DFT results

We ran DFT (r2SCAN) on Ga7Ni2Y2Ge [I4mm] and found that its energy above hull is 16 meV/atom, its cohesive energy is 3.99 eV/atom, its states at Fermi level is 0.31 per eV per atom, its unenhanced Sommerfeld coefficient is 8.8 mJ/(mol K²) and its density is 6.85 g/cm³.